We ran r²SCAN on ZnSnBiSb (space group #9) and found that its conventional cell volume (16 atoms) is 529.3 Å³ and its volume per atom is 33.08 Å³.

We ran GGA-PBE on CdZnS2 (space group #156) and found that its conventional cell volume is 92.24 Å³, its number of atoms in the cell is 4 and its volume per atom is 23.06 Å³.